## CdSn4Se5 (I4/m)
LAK results
cell volume V: 591.3 Å³
number of atoms in the cell: 20
volume per atom: 29.56 Å³

## jamesonite Pb4FeSb6S14
revPBE results
remark: it relaxed far from the starting structure
volume of the conventional unit cell (50 atoms): 1410 Å³

## TaTi3Si3Ge (Pmm2)
PET-MAD-S 1.6 (machine-learned potential) results
unit-cell volume (Z = 1): 121.0 Å³

## TiAgPt2 (P4/mmm)
GGA-PBEsol results
unit-cell volume (4 atoms): 61.06 Å³

## RbPb26Se26F (Fm-3m)
HSEsol results
cell volume V: 6104 Å³
number of formula units Z: 4
volume per atom: 28.26 Å³

## ZnCd2 (Fm-3m)
optB88-vdW results
unit-cell volume (12 atoms): 270.0 Å³
volume per atom: 22.50 Å³

## CaIr2Al3 (P4/mmm)
rev-vdW-DF2 results
cell volume V: 99.34 Å³
number of formula units Z: 1

## Li2PtGa (F-43m)
PET-MAD-S 1.6 (machine-learned potential) results
unit cell volume: 217.3 Å³
number of formula units Z: 4